{"formula": "HfPd5", "sg": "Cmmm", "xc": "r²SCAN, harmonic, at constant volume", "harmonic heat capacity at 298 K by r2SCAN [J/(mol K)]": 144.0}
{"formula": "Zr5Si3N", "sg": "P6_3/mcm", "xc": "r²SCAN, harmonic, at constant volume", "harmonic heat capacity at 298 K by r2SCAN [J/(mol K)]": 197.1}
{"formula": "Ti2InC", "sg": "P63/mmc", "case": "element: In", "xc": "r²SCAN, harmonic, at constant volume", "harmonic heat capacity at 298 K by r2SCAN [J/(mol K)]": 80.4}
{"formula": "CaCu2Ga", "sg": "P6_3/mmc", "case": "element: Ga", "xc": "r²SCAN, harmonic, at constant volume", "harmonic heat capacity at 298 K by r2SCAN [J/(mol K)]": 95.2}
{"formula": "TiV2C2", "sg": "R-3m", "case": "element: V", "xc": "r²SCAN, harmonic, at constant volume", "harmonic heat capacity at 298 K by r2SCAN [J/(mol K)]": 87.5}
{"formula": "BeZnSi2As4", "sg": "I-4", "xc": "r²SCAN, harmonic, at constant volume", "harmonic heat capacity at 298 K by r2SCAN [J/(mol K)]": 171.2}
{"formula": "Sr2B6O11", "sg": "P2/c", "xc": "r²SCAN+rVV10, harmonic, at constant volume", "harmonic heat capacity at 298 K by r2SCAN [J/(mol K)]": 270}
{"formula": "LuNi", "sg": "I4_1/amd", "xc": "r²SCAN, harmonic, at constant volume", "harmonic heat capacity at 298 K by r2SCAN [J/(mol K)]": 48.4}
{"formula": "wurtz-stannite Ag2CdGeS4", "xc": "r²SCAN, harmonic, at constant volume", "harmonic heat capacity at 298 K by r2SCAN [J/(mol K)]": 183.2}
{"formula": "Tl2GeTe4", "sg": "Pnma", "case": "element: Tl", "xc": "r²SCAN+rVV10, harmonic, at constant volume", "harmonic heat capacity at 298 K by r2SCAN [J/(mol K)]": 170.8}
{"formula": "MgZn4Se5", "sg": "P3m1", "xc": "r²SCAN, harmonic, at constant volume", "harmonic heat capacity at 298 K by r2SCAN [J/(mol K)]": 235}
{"formula": "ordered Hf0.5Zr2.5N2", "sg": "C2/m", "xc": "r²SCAN, harmonic, at constant volume", "harmonic heat capacity at 298 K by r2SCAN [J/(mol K)]": 103.0}
{"formula": "La2Be2O5", "sg": "C2/c", "xc": "r²SCAN, harmonic, at constant volume", "harmonic heat capacity at 298 K by r2SCAN [J/(mol K)]": 160.2}
{"formula": "Ta4PtP", "sg": "P4/mcc", "case": "element: Pt", "xc": "r²SCAN, harmonic, at constant volume", "harmonic heat capacity at 298 K by r2SCAN [J/(mol K)]": 140.4}
{"formula": "Sr2Ag5Ga5", "sg": "Pmmm", "xc": "r²SCAN, harmonic, at constant volume", "harmonic heat capacity at 298 K by r2SCAN [J/(mol K)]": 292}
{"formula": "GeTeSe", "sg": "I212121", "xc": "r²SCAN+rVV10, harmonic, at constant volume", "harmonic heat capacity at 298 K by r2SCAN [J/(mol K)]": 71.1}
{"formula": "AIS (AgInS2)", "sg": "P3m1", "case": "element: Ag", "xc": "r²SCAN+rVV10, harmonic, at constant volume", "harmonic heat capacity at 298 K by r2SCAN [J/(mol K)]": 93.2}
{"formula": "CsRbHf4Zr4N10", "sg": "P2/m", "xc": "r²SCAN+rVV10, harmonic, at constant volume", "harmonic heat capacity at 298 K by r2SCAN [J/(mol K)]": 396}
{"formula": "MnNi2", "sg": "I4_1/amd", "xc": "r²SCAN, harmonic, at constant volume", "harmonic heat capacity at 298 K by r2SCAN [J/(mol K)]": 68.7}
{"formula": "Na2BaO", "sg": "I4/mmm", "xc": "r²SCAN, harmonic, at constant volume", "harmonic heat capacity at 298 K by r2SCAN [J/(mol K)]": 96.0}
{"formula": "UCoC2", "sg": "P4/nmm", "xc": "r²SCAN, harmonic, at constant volume", "harmonic heat capacity at 298 K by r2SCAN [J/(mol K)]": 77.2}
{"formula": "Ir2OsTe6", "sg": "Pnma", "case": "element: Te", "xc": "r²SCAN, harmonic, at constant volume", "harmonic heat capacity at 298 K by r2SCAN [J/(mol K)]": 214.2}
{"formula": "ordered Cd0.8Zn0.2Te", "sg": "R3m", "xc": "r²SCAN+rVV10, harmonic, at constant volume", "harmonic heat capacity at 298 K by r2SCAN [J/(mol K)]": 48.6}
{"formula": "Ag2HgGeTeS3", "sg": "P1", "case": "element: Ge", "xc": "r²SCAN+rVV10, harmonic, at constant volume", "harmonic heat capacity at 298 K by r2SCAN [J/(mol K)]": 187.2}